Simulation summary

crystal & symmetry & system & functional & remark & result \\
\hline
ordered Hf0.5Zr2.5N2 & #12 & - & DFT-r2SCAN & - & shear elastic modulus 95 GPa; E-modulus 246 GPa \\
La3BiO2Se & #160 & - & r2SCAN+rVV10 & - & E_form -2.71 eV atom⁻¹ \\
NbPo2H & #160 & freestanding sheet, 2-layer-thick film & rev-vdW-DF2 & - & cleavage energy E_cl 0.39 J/m² \\
C8H12CdN10O2 & #9 & - & r2SCAN+rVV10 & - & n(N 2p) per atom summed over filled states 3.5; VBM-referenced center of mass of the occupied N 2p partial DOS -4.27 eV; n(H 1s) per atom summed over filled states 0.7; VBM-referenced center of mass of the occupied H 1s partial DOS -4.78 eV \\
CuAgBi2O4 & #12 & - & SevenNet-l3i5 (machine-learned potential) & - & volume 18.2 Å3/atom \\
Ca3Mg4La & #123 & neutral La on the Mg site (LaMg) (next to 4 Ca and 4 La), pure-element reservoirs, 32-atom supercell & optB88-vdW & doubtful: it includes the strain energy of another functional's geometry & energy of formation 0.57 eV \\
VO(AsO4) & #33 & - & DFT-r2SCAN & - & average partial charge on vanadium by Bader partitioning 2.41 e; average partial charge on arsenic by Bader partitioning 2.90 e; average partial charge on oxygen by Bader partitioning -1.06 e \\
V8Al7 & P42/mnm & - & DFT-r2SCAN & - & density of states at the Fermi energy 0.70 per eV per atom \\
tetragonal Nb3Si2(110)/orthorhombic Sb2S3(100) & - & - & r2SCAN+rVV10 with HSE06 band edges & this method failed a lab check: a barrier's change between two metals on one substrate & electron Schottky barrier 0.77 eV; hole Schottky barrier 1.01 eV \\
Hf2O3 & #12 & -0.75% [010] uniaxial strain & DFT-r2SCAN & - & distance from hafnium to the furthest atom in its first coordination sphere 2.231 Å; mean transverse normal strain 0.260 % \\
Pb2V3O9 & #9 & - & r2SCAN+U & - & m*_DOS (electrons) 5.5 m₀; effective density of states in the conduction band at 300 K 3.2e+20 cm^-3; energy offset of the next same-spin conduction band 0.11 eV; hole eff. mass 22 m₀; m*_DOS,h 8.2 m₀; effective density of states for holes at T = 300 K 5.9e+20 cm^-3 \\
ordered W0.4Mo0.6SSe & #8 & freestanding sheet, thickness 1 layer & r2SCAN+D3(BJ) & - & cleavage energy E_cl 0.45 J/m² \\